First-principles data

Q: What does HSE give for Na2Ba2UO2S4 (P-1) (+1.2% uniaxial strain along [001])?
A: The distance from O to its farthest first-shell neighbor is 1.850 Å.